formula & space group & theory & result & observed \\
\hline
Ba3MgGa & Cmcm & r²SCAN+rVV10 & energy above hull 62 meV/atom; cohesive energy 2.49 eV/atom; states at Fermi level 0.62 per eV per atom; unenhanced Sommerfeld coefficient 7.30 mJ/(mol K²); density 4.05 g/cm³ & - \\
orthorhombic AuGd$_2$Ge & No. 38 & r2SCAN meta-GGA & energy above hull 1 meV/atom; cohesive energy 4.74 eV/atom; states at Fermi level 0.56 per eV per atom; unenhanced Sommerfeld coefficient 5.28 mJ/(mol K²); density 9.95 g/cm³; formation energy with spin-orbit coupling -0.921 eV/atom & - \\
Rh4IrCu & C2/m & r2SCAN meta-GGA & energy above hull 70 meV/atom; cohesive energy 5.41 eV/atom; states at Fermi level 1.20 per eV per atom; unenhanced Sommerfeld coefficient 17.04 mJ/(mol K²); density 13.64 g/cm³; formation energy with spin-orbit coupling 0.048 eV/atom & - \\
Ba2Sc2Si2O & I4/mmm & r²SCAN+rVV10 & energy above hull 0.0 meV/atom; cohesive energy 5.07 eV/atom; states at Fermi level 0.014 per eV per atom; unenhanced Sommerfeld coefficient 0.21 mJ/(mol K²); density 4.27 g/cm³ & - \\
tetragonal AgPd$_6$Ta & No. 123 & r2SCAN meta-GGA & energy above hull 0.0 meV/atom; cohesive energy 4.76 eV/atom; states at Fermi level 0.58 per eV per atom; unenhanced Sommerfeld coefficient 11.04 mJ/(mol K²); density 12.54 g/cm³; formation energy with spin-orbit coupling -0.333 eV/atom & - \\
orthorhombic Ag$_3$PdLa$_3$ & No. 44 & r2SCAN meta-GGA & energy above hull 46 meV/atom; cohesive energy 3.90 eV/atom; states at Fermi level 0.85 per eV per atom; unenhanced Sommerfeld coefficient 14.07 mJ/(mol K²); density 7.51 g/cm³ & - \\
orthorhombic Cd$_2$K$_2$F$_7$ & No. 65 & r2SCAN meta-GGA & energy above hull 84 meV/atom; cohesive energy 3.30 eV/atom; states at Fermi level 0.69 per eV per atom; unenhanced Sommerfeld coefficient 17.8 mJ/(mol K²); density 4.11 g/cm³ & - \\
hexagonal Zn$_4$AuHf & No. 191 & r2SCAN meta-GGA & energy above hull 28 meV/atom; cohesive energy 2.85 eV/atom; states at Fermi level 0.35 per eV per atom; unenhanced Sommerfeld coefficient 4.92 mJ/(mol K²); density 11.19 g/cm³; formation energy with spin-orbit coupling -0.247 eV/atom & - \\
rhombohedral GaFe$_6$ & No. 166 & r2SCAN meta-GGA & energy above hull 5 meV/atom; cohesive energy 4.48 eV/atom; states at Fermi level 0.44 per eV per atom; unenhanced Sommerfeld coefficient 7.28 mJ/(mol K²); density 8.06 g/cm³ & - \\
orthorhombic Ni$_6$Mg$_5$Ge & No. 71 & r2SCAN meta-GGA & energy above hull 90 meV/atom; cohesive energy 3.52 eV/atom; states at Fermi level 0.59 per eV per atom; unenhanced Sommerfeld coefficient 16.7 mJ/(mol K²); density 5.66 g/cm³ & - \\
monoclinic Ga$_3$Sc$_2$Si$_2$ & No. 12 & r2SCAN meta-GGA & energy above hull 47 meV/atom; cohesive energy 4.20 eV/atom; states at Fermi level 0.27 per eV per atom; unenhanced Sommerfeld coefficient 4.48 mJ/(mol K²); density 4.96 g/cm³ & - \\
TaSeS2 & Pnma & r2SCAN meta-GGA & energy above hull 92 meV/atom; cohesive energy 4.91 eV/atom; states at Fermi level 0.17 per eV per atom; unenhanced Sommerfeld coefficient 1.64 mJ/(mol K²); density 5.94 g/cm³; formation energy with spin-orbit coupling -0.805 eV/atom & - \\
monoclinic Nb$_6$O & No. 12 & r2SCAN meta-GGA & energy above hull 12 meV/atom; cohesive energy 6.54 eV/atom; states at Fermi level 0.62 per eV per atom; unenhanced Sommerfeld coefficient 10.15 mJ/(mol K²); density 8.28 g/cm³ & - \\
tetragonal Zn$_4$Au$_3$CuCa$_2$ & No. 115 & r2SCAN meta-GGA & energy above hull 48 meV/atom; cohesive energy 2.87 eV/atom; states at Fermi level 0.39 per eV per atom; unenhanced Sommerfeld coefficient 9.2 mJ/(mol K²); density 8.63 g/cm³; formation energy with spin-orbit coupling -0.465 eV/atom & - \\
rhombohedral V$_3$ScRb$_2$F$_{12}$ & No. 166 & r²SCAN+U & energy above hull 13 meV/atom; states at Fermi level 0.12 per eV per atom; unenhanced Sommerfeld coefficient 5.0 mJ/(mol K²); density 3.38 g/cm³ & - \\
Sc3RuAl2 & P4/mmm & r2SCAN meta-GGA & energy above hull 0.0 meV/atom; cohesive energy 4.85 eV/atom; states at Fermi level 0.32 per eV per atom; unenhanced Sommerfeld coefficient 4.44 mJ/(mol K²); density 4.39 g/cm³ & - \\
Sc2HfP3 & C2/m & r2SCAN meta-GGA & energy above hull 0.0 meV/atom; cohesive energy 5.73 eV/atom; states at Fermi level 0.25 per eV per atom; unenhanced Sommerfeld coefficient 3.54 mJ/(mol K²); density 5.44 g/cm³; formation energy with spin-orbit coupling -1.631 eV/atom & - \\
YbTl3 & Pm-3m & r2SCAN meta-GGA & energy above hull 0.0 meV/atom; cohesive energy 2.36 eV/atom; states at Fermi level 0.65 per eV per atom; unenhanced Sommerfeld coefficient 6.12 mJ/(mol K²); density 12.06 g/cm³; formation energy with spin-orbit coupling -0.327 eV/atom & formation enthalpy -26.21 kcal/mol (AuCu3 type, 298 K, DTA) \\
fcc metallic lead (Pb) & - & r2SCAN meta-GGA & energy above hull 0.0 meV/atom; cohesive energy 2.82 eV/atom; states at Fermi level 0.49 per eV per atom; unenhanced Sommerfeld coefficient 1.16 mJ/(mol K²); density 11.03 g/cm³ & cohesive energy 2.04 eV per atom (fcc), Sommerfeld coefficient 3.1 mJ/(mol K²) (α, A1), density 11.3 g/cm³ (300 K) \\
tetragonal Mn$_3$Cr & No. 123 & r2SCAN meta-GGA & energy above hull 17 meV/atom; cohesive energy 3.28 eV/atom; states at Fermi level 0.68 per eV per atom; unenhanced Sommerfeld coefficient 6.40 mJ/(mol K²); density 6.17 g/cm³ & - \\
tetragonal NiS (nickel monosulfide) & No. 136 & r2SCAN meta-GGA & energy above hull 26 meV/atom; cohesive energy 4.26 eV/atom; states at Fermi level 0.66 per eV per atom; unenhanced Sommerfeld coefficient 3.14 mJ/(mol K²); density 4.72 g/cm³ & NiS (NiAs type, P63/mmc): Sommerfeld coefficient 6 mJ/(mol K²) (approximate, metallic high-temperature or high-pressure phase); NiS (phase not stated): cohesive energy 797 kJ/mol (heats of formation), density 5.5 g/cm³ (298 K, hexagonal) \\
tetragonal Pt$_3$CaB & No. 99 & r2SCAN meta-GGA & energy above hull 36 meV/atom; cohesive energy 5.84 eV/atom; states at Fermi level 0.31 per eV per atom; unenhanced Sommerfeld coefficient 3.70 mJ/(mol K²); density 13.45 g/cm³; formation energy with spin-orbit coupling -0.734 eV/atom & - \\
Nb2Co3Ge & P63/mmc & r2SCAN meta-GGA & energy above hull 53 meV/atom; cohesive energy 5.40 eV/atom; states at Fermi level 0.63 per eV per atom; unenhanced Sommerfeld coefficient 8.88 mJ/(mol K²); density 8.82 g/cm³ & - \\
hexagonal AuY$_2$C & No. 194 & r2SCAN meta-GGA & energy above hull 82 meV/atom; cohesive energy 5.45 eV/atom; states at Fermi level 0.64 per eV per atom; unenhanced Sommerfeld coefficient 6.04 mJ/(mol K²); density 7.81 g/cm³; formation energy with spin-orbit coupling -0.628 eV/atom & - \\